Computed values

tetragonal hafnium dihydride by PET-OMAD-S (machine-learned potential) => unit cell volume (6 atoms) 50.90 Å³
In$_{2}$Ga$_{2}$SbN$_{5}$ (R3m, rhombohedral) by DFT (r2SCAN) => unit cell volume (hexagonal axes, 30 atoms) 428.4 Å³